DFT results

compound & space group & case & functional & result \\
\hline
Ba₃P₂(111) slab & Ia-3, no. 206 & terminated by 3 Ba, with 3 Ba and 3 Ba beneath, from the bulk band edges & r2SCAN+rVV10 & surface electron affinity 1.29 eV \\
ScRu₂Ga & P4/mmm, no. 123 & - & DFT-r2SCAN & E_form -0.51 eV atom⁻¹ \\